Simulation summary

## SrAg3In6 (P2_1/m)
r²SCAN results
Sr 4d projected DOS at the Fermi level (states/eV per Sr atom): 0.35
Ag 4d projected DOS at the Fermi level (states/eV per Ag atom): 0.046
In 5s projected DOS at the Fermi level (states/eV per In atom): 0.090
In 5p projected DOS at the Fermi level (states/eV per In atom): 0.32

## FrK2AgAu2Bi2 (C2/m)
PET-MAD-S 1.6 (machine-learned potential) results
isotropic aggregate V_S: 1.169 km/s
Debye temperature (elastic): 119.1 K